Calculated properties

AlGeHSr (P3m1, No. 156), temperature: 300, bands: hse06, carriers: holes, doping: 19; perturbation theory (r2SCAN); high-frequency dielectric constant ε_∞ used in the AMSET calculation: 11.4
HPoY (P-6m2, No. 187), temperature: 300, bands: hse06, carriers: holes, doping: 19; perturbation theory (r2SCAN); high-frequency dielectric constant ε_∞ used in the AMSET calculation: 10.8